| compound | space group | functional | states at the Fermi level [per eV per atom] |
|---|---|---|---|
| Ba$_{2}$Hg$_{3}$Pd$_{7}$O$_{14}$ | C2/m | r²SCAN | 0.12 |
| Sr$_{4}$Ce$_{3}$PaN$_{8}$ | R$\bar{3}$m | r²SCAN | 0.56 |
| CaZrSe$_{3}$ | P6$_{3}$/mmc | r²SCAN+rVV10 | 0.089 |
| Y$_{2}$MgPt$_{4}$Ge$_{3}$ | P$\bar{4}$m2 | r²SCAN | 0.63 |
| CaLa2In | P4/mmm | r²SCAN | 0.87 |
| Ni2Cu2Ga | C2/m | r²SCAN | 0.53 |
| Ni$_{3}$Cu$_{4}$Zn | C2/m | r²SCAN | 0.47 |
| Nb$_{5}$GaSi$_{2}$ | I4/mcm | r²SCAN | 0.28 |
| YbNi2Si2 | I4/mmm | r²SCAN | 1.10 |
| Nb2Ru3In | P4/mmm | r²SCAN | 0.64 |
| PdAu$_{2}$Sn$_{3}$ | R$\bar{3}$c | r²SCAN | 0.33 |
| FeCo6Ga | P-6m2 | r²SCAN | 0.89 |